Computed values

| Compound | Symmetry | System | Theory | Remark | Result |
|---|---|---|---|---|---|
| Li2CdSiSeTe3 | Cm | - | GGA-PBEsol | doubtful | static dielectric constant 9.8 |
| K4Ti3S14 | C2/c | - | r²SCAN | - | nearest neighbours (S–S) 2.07 Å; nearest neighbours (Ti–S) 2.29 Å; nearest neighbours (K–S) 3.14 Å |
| AuSnTe | Pca21 | - | HSE | - | theoretical band gap with spin-orbit coupling 0.00 eV |
| TiMnFe2Ir2Al2 | P-4m2 | neutral Fe-on-Al antisite (site 2 of 2), 32-atom cell, from the pure elements | GGA-PBEsol | - | formation energy 1.90 eV |
| LaNiSi2 | R-3m | on the lattice of SrNiSi2 | GGA-PBEsol | - | lowest optical phonon at the zone centre (negative if imaginary) 123.2 cm⁻¹; resistivity from phonons at 300 K (in the basal plane) 17.52 μΩ cm; resistivity from phonons at 300 K (along c) 28.45 μΩ cm; electron-phonon coupling constant λ 0.320; electrons' mean free path at 300 K 7.783 nm |
| YCu3S3 | R-3 | at 300 K | r²SCAN | - | lattice thermal conductivity (a) 1.3 W/(m K); lattice thermal conductivity (b) 1.3 W/(m K); lattice thermal conductivity (c) 1.1 W/(m K) |
| La2Au4Al3Sn | P-4m2 | - | r²SCAN | metallic, and in good metals electrons carry most of the heat | bulk over shear modulus 2.60; longitudinal sound speed 3.91 km/s; transverse sound speed 1.97 km/s; mean sound speed 2.21 km/s; Debye temperature 236 K; minimum lattice thermal conductivity 0.56 W/(m K) |
| Ge3O4 | P42/mbc | C on O's site, site 8h at 0.1 0.62 0, in the growth that favours it most | r2SCAN with HSE06 band edges | further charges may be stable | formation energy with Fermi level in mid gap 2.52 eV |
| Ni4IrPd3 | I4/mmm | - | r²SCAN | - | electrons per atom (filled shells, Ni 3d) 8.7; band centre from the Fermi level (filled shells, Ni 3d) -2.09 eV; electrons per atom (filled shells, Ir 5d) 8.0; band centre from the Fermi level (filled shells, Ir 5d) -3.23 eV; electrons per atom (filled shells, Pd 4d) 9.3; band centre from the Fermi level (filled shells, Pd 4d) -3.34 eV |
| Mg6RhSb2 | P-62m | - | r²SCAN | - | shear modulus 20.6 GPa; Young's modulus 54.9 GPa; Poisson ratio 0.33; density 4.19 g/cm³; hydrostatic bulk modulus 54.0 GPa; universal anisotropy index 0.15 |
| MgSb | Pbca | - | r2SCAN+rVV10 | - | nearest neighbours (Mg–Sb) 2.88 Å |
| CuSc6Se3S2 | C2/m | - | r²SCAN | - | elastic constant (C44) 67.3 GPa; elastic constant (C55) 64.8 GPa; elastic constant (C66) 55.3 GPa; elastic constant (C15) -16.9 GPa; elastic constant (C25) 18.2 GPa; elastic constant (C35) -1.5 GPa |
| chalcopyrite CdSiP2 | - | +0.5% uniaxial strain along [100] | r2SCAN+D3(BJ) | - | volume 21.0 Å³/atom |
| Hg3CrSe2F6 | P-3m1 | - | r2SCAN+U+rVV10 | - | energy above hull 83 meV/atom; density 6.97 g/cm³; formation energy with spin-orbit coupling -1.642 eV/atom |
| Zr2OsSi2 | C2/m | - | LDA | doubtful: it includes the strain energy of another functional's geometry | formation energy -0.89 eV/atom |
| Mg3Zr2 | R-3m | +2% biaxial strain in the (0001) plane | OFR2 | - | volume 23.4 Å³/atom |
| CuAu | Imma | (1110) surface | r²SCAN | on (1 1 10), O next to Cu, H to Au | barrier to splitting adsorbed H2O in r2SCAN 1.16 eV; barrier to splitting gaseous H2O in r2SCAN 0.76 eV; energy of H2O's fragments side by side in r2SCAN 0.25 eV; transition-state energy for splitting H2O in r2SCAN 0.759 eV |
| Ag2InGaO4 | P-3m1 | - | r²SCAN | - | rms displacement at 298 K (O, c) 0.077 Å; rms displacement at 298 K (O, perpendicular to c) 0.082 Å |
| Y2Ag15Zn2 | R-3m | - | r²SCAN | - | volume 19.0 Å³/atom |
| TiSi2(021) (Cmcm)/CdSb-type ZnAs(100) junction | - | - | r2SCAN+rVV10 | - | shortest distance across 2.32 Å; interface dipole -0.05 eV |
| CoPd5C2 | C2 | - | HSE | - | volume 12.4 Å³/atom |
| Fe2Sb3Se | Pm | - | r²SCAN | - | states at the Fermi level per eV per atom of its element (Fe 3d) 0.72; states at the Fermi level per eV per atom of its element (Sb 5s) 0.012; states at the Fermi level per eV per atom of its element (Sb 5p) 0.17; states at the Fermi level per eV per atom of its element (Se 4p) 0.12 |
| (0001)-oriented Sc2RuZn3 surface | R-3m | Sc termination above Ru | r²SCAN | - | work function 3.96 eV |
| (110)-oriented HfNb2Mo surface | P4/mmm | 4.6 Å film | TM | - | theoretical band gap 0.00 eV |
| Cu3Cr(PO4)4 | Pm | - | r²SCAN | - | volume 11.9 Å³/atom |
| ordered YTe0.2S0.8 | C2/m | - | r²SCAN | - | daylight through a 10 nm film 69 %; width of hyperbolic range 0.00 eV; mean interband ε2 from 800 to 2500 nm 25 |
| NaFeV2O7 | C2 | - | HSE | - | sizes of the largest moments within atomic spheres (Fe) 4.06 μB |
| C14H10FNO2 | P21 | - | r2SCAN+rVV10 | - | field gradient Vzz (N) -11.1 ×10²¹ V/m²; field gradient's asymmetry (N) 0.80; quadrupole coupling size (N) 5.50 MHz; highest NQR line (N) 5.22 MHz; field gradient Vzz (F) 27.2 ×10²¹ V/m²; field gradient's asymmetry (F) 0.17 |
| NaCaLuH6 | P-6 | - | PET-OMat-S+D3(BJ) (machine-learned potential) | - | elastic constant C44 44.08 GPa; Poisson's ratio (Hill average) 0.178; longitudinal speed of sound in a polycrystal 4.890 km/s; transverse speed of sound in a polycrystal 3.061 km/s; elastic Debye temperature 459.9 K |
| ordered Cd0.5Zn0.5Sb0.5As0.5 | Pca21 | - | r²SCAN | - | bulk modulus 55 GPa |
| InAl2SnSe6 | C2/c | - | r2SCAN+rVV10 | - | states at the Fermi level 0.22 per eV per atom |
| ordered Hf0.5Zr0.5VAs | I4mm | - | r²SCAN | - | states at Fermi level with spin-orbit coupling 0.50 per eV per atom |